DFT results

formula  space group  case  theory  remark  result  lab value
In<sub>2</sub>Se<sub>5</sub> (indium selenide)  I4/m  -  r²SCAN+rVV10 shifted to the HSE06 gap  -  calculated excess of the optical onset over the energy gap 0.21 eV; direct absorption onset at α = 10 μm⁻¹ 2.43 eV; direct absorption coefficient at 589 nm 0.00 per μm; photovoltaic efficiency limit of a 0.5 μm film from direct optical transitions 17.0 %  -
Ca<sub>2</sub>Pd<sub>2</sub>Ga intermetallic  Fdd2  -  GAM  doubtful: it includes the strain energy of another functional's geometry  ΔE<sub>f</sub> -0.49 eV per atom  -
WSi2N4 on PbFI  -  -  r²SCAN+rVV10 with HSE06 band edges  -  conduction band discontinuity ΔE<sub>c</sub> (positive if higher in WSi<sub>2</sub>N<sub>4</sub>) 1.24 eV  -
Ba2Ag5CmS6  C2/m  -  DFT (r2SCAN)  -  electron density-of-states effective mass 0.71 m_0; effective density of states in the conduction band at 300 K 1.5e+19 per cm³; energy distance to the next-lowest conduction band with the same spin orientation 0.42 eV; effective mass of holes 1.1 m_0; density of states effective mass of holes 1.2 m_0; effective DOS N<sub>v</sub> (T = 300 K) 3.2e+19 per cm³  -
WZ InP  -  Zn<sub>In</sub>  r²SCAN+rVV10 with HSE06 band edges  -  E(1-/0) - E<sub>VBM</sub> 0.06 eV; E<sub>CBM</sub> - E(1-/0) 1.42 eV  InP (F-43m): defect level above the valence band = 43 meV (for Zn, shallow acceptor binding energy), defect level above the valence band = 46.6 meV, or 0.0466 eV (for Zn, acceptor)
NaPb2CrCl8  P2/m  -  r²SCAN+U+rVV10 shifted to the HSE06 gap  -  RI at 589 nm (along b) 2.04; real part of the refractive index at 589 nm with the electric field 41° off the a axis 2.06; refractive index at 589 nm at 40° to the c axis 2.06  -
CuZnCr<sub>4</sub>S<sub>8</sub> (copper zinc chromium sulfide)  F-43m  -  DFT (r2SCAN)  -  saturation magnetic polarisation J<sub>s</sub> 0.53 T; spin polarisation at the Fermi level 95 %  -
GaSb-I  -  Zn<sub>Ga</sub>  r²SCAN+rVV10 with HSE06 band edges  -  E(1-/0) - E<sub>VBM</sub> 0.02 eV; E<sub>CBM</sub> - E(1-/0) 0.86 eV  GaSb (F-43m): defect level above the valence band = 0.037 eV (for Zn, acceptor); GaSb (zincblende, F-43m): defect level above the valence band = 0.037 eV (for Zn, acceptor, approximate)
Y10Si17  Imm2  -  DFT (r2SCAN)  -  44 component of the elastic stiffness tensor in Voigt notation 70.3 GPa; 55 component of the elastic stiffness tensor in Voigt notation 78.9 GPa; 66 component of the elastic stiffness tensor in Voigt notation 78.0 GPa  -
ScCo4Zn  F-43m  -  r²SCAN + spin-orbit coupling  -  m<sub>orb</sub>(Sc) for M ∥ a -0.012 Bohr magnetons; m<sub>orb</sub>(Co) for M ∥ a 0.079 Bohr magnetons  -
Ta<sub>2</sub>NiO<sub>4</sub>Se<sub>2</sub>  P2<sub>1</sub>/c  -  r²SCAN+rVV10  -  maximum on-site magnetic moment 1.22 Bohr magnetons; saturation magnetic polarisation J<sub>s</sub> 0.00 T; lowest energy among non-FM spin configurations, referenced to FM -21 meV per magnetic atom  -
Al2S3  I41/amd  Mg on Al's site, site 8e at 0 0.25 0.2  r²SCAN with HSE06 band edges  further charges may be stable  E(1-/0) - E<sub>VBM</sub> 0.55 eV; E<sub>CBM</sub> - E(1-/0) 2.03 eV  -
(1 0 -1) RbVP<sub>2</sub>S<sub>7</sub> surface  C2  outermost layer P, subsurface S  r²SCAN+rVV10  -  offset of the empty surface band minimum below the bulk CBM 0.22 eV; direction-averaged surface stress (tensile positive) 0.0 N/m  -
NiGaAl<sub>4</sub> intermetallic  I4<sub>1</sub>/amd  -  DFT (r2SCAN)  -  average Bader charge of Ni -3.79 e; average Bader charge of Ga -2.59 e; average Bader charge of Al 1.60 e  -
Ru<sub>2</sub>Ni intermetallic  P-3m1  +2.4% equibiaxial strain in (0001), other strain components zero  DFT (r2SCAN)  -  resistivity–mean free path product in the basal plane 4.002 10⁻¹⁶ Ω m²; c-axis resistivity–mean free path product 6.411 10⁻¹⁶ Ω m²; strain energy E<sub>s</sub> 30.24 meV atom⁻¹; mean in-plane stress σ<sub>∥</sub> (positive = tensile) 14.94 GPa  -
KNaMnO<sub>2</sub> (potassium sodium manganese oxide)  Cccm  -  r²SCAN+U  -  average Bader charge of K 0.80 e; average Bader charge of Na 0.84 e; average Bader charge of Mn 1.32 e; average Bader charge of O -1.48 e  -